Task: estimate the PBEsol result for Ga₅NP₃As (space group R3m).
Answer: elastic modulus C44 44.36 GPa, Poisson's ratio νH in the Hill approximation 0.276, calculated Vickers hardness (empirical relation) 6.992 GPa, polycrystalline P-wave velocity 5.653 km s⁻¹, transverse sound velocity vt of the polycrystalline aggregate 3.144 km s⁻¹ and Debye temperature from elastic constants 392.0 K

Task: estimate the PET-MAD-S 1.6 (machine-learned potential) result for Sn₄SSeTe₂ (space group R3̄m).
Answer: elastic modulus C44 35.94 GPa, Poisson's ratio νH in the Hill approximation 0.269, polycrystalline P-wave velocity 3.550 km s⁻¹, transverse sound velocity vt of the polycrystalline aggregate 1.997 km s⁻¹ and Debye temperature from elastic constants 214.9 K